Simulation summary

SevenNet-l3i5 (machine-learned potential) gives H-phase Ti$_2$AlC ((0001) in-plane biaxial strain of +1.5%, no out-of-plane cell relaxation) a strain energy of 6.366 meV/atom and an average in-plane normal stress (+ tensile, − compressive) of 4.694 GPa.